GaO₂H(100)/K₂HgO₂(101) stack
functional: r²SCAN+rVV10 with HSE06 band edges
valence offset (film less substrate): -1.57 eV
conduction offset (film less substrate): 0.670 eV

AlInAs₂(100) [zincblende (110)]/ZnSnAs₂(110) stack
functional: r²SCAN+rVV10 with dielectric-dependent hybrid r²SCAN band edges
remark: not checked against measurements
valence offset (film less substrate): -0.37 eV
conduction offset (film less substrate): 0.60 eV